First-principles data

Q: What does PBEsol+DMFT give for TaNbVN₃ (space group Amm2)?
A: The electronic heat capacity coefficient is 1.062 mJ/(mol K²).

Task: estimate the PBEsol+DMFT result for Mg₂Sc₂RhAg₃ (space group I4/mmm).
Answer: electronic heat capacity coefficient 12.784 mJ/(mol K²)